{"compound": "double perovskite Ca2MgTeO6", "system": "at T = 300 K", "method": "r2SCAN", "cutoff frequency for 50% of the phonon heat transport [cm⁻¹]": 81, "cutoff frequency for 90% of the phonon heat transport [cm⁻¹]": 171}